r²SCAN gives CuSi2P3 in Cc a cell volume V (24 atoms) of 427.4 Å³. HSE06 predicts that K3TmO3 in C2/m has a cell volume V of 598.9 Å³, a number of formula units Z of 4 and a volume per atom of 21.39 Å³. r²SCAN predicts that Ba5IrPb2 in Fmmm has a cell volume V of 2595 Å³ and a number of atoms in the cell of 64. r²SCAN+U gives SrBi3Fe3TiO12 in R3 a cell volume V (hexagonal axes, 60 atoms) of 746.4 Å³. PET-MAD-S 1.6 (machine-learned potential) gives Ti3MoAl2 in P-3m1 a cell volume V (Z = 1) of 95.53 Å³. PET-MAD-S 1.6 (machine-learned potential) predicts that PtPd5 in C2/m has a cell volume V (Z = 2) of 179.3 Å³ and a volume per atom of 14.94 Å³. r²SCAN gives Na2HgCd in F-43m a cell volume V of 375.5 Å³ and a number of formula units Z of 4. r²SCAN+rVV10 gives K2S5 in P212121 a cell volume V (Z = 4) of 711.2 Å³. r²SCAN gives Fe3CoAl4 in I4/mmm a cell volume V of 195.2 Å³, a number of formula units Z of 2 and a volume per atom of 12.20 Å³. r²SCAN+SOC gives Mg2HfPt3 in P4/mmm a cell volume V of 99.39 Å³ and a number of formula units Z of 1. r²SCAN gives Mg2ZnN2 in I4/mmm a cell volume V of 118.4 Å³, a number of atoms in the cell of 10 and a volume per atom of 11.84 Å³. r²SCAN+rVV10 gives CdP2H6I2 in Cmc21 a cell volume V of 894.1 Å³, a number of formula units Z of 4 and a volume per atom of 20.32 Å³. AM05 gives MgPbSSe in R3m a cell volume V (hexagonal axes, 12 atoms) of 282.0 Å³ and a volume per atom of 23.50 Å³. r²SCAN+rVV10 predicts that InGaTe3 in Cmc21 has a cell volume V (20 atoms) of 643.6 Å³. r²SCAN predicts that LaGaAl in C2/m has a cell volume V (Z = 4) of 280.2 Å³. MACE-MPA-0 (machine-learned potential) predicts that YAlN2 in R-3m has a cell volume V (hexagonal axes, Z = 3) of 137.7 Å³.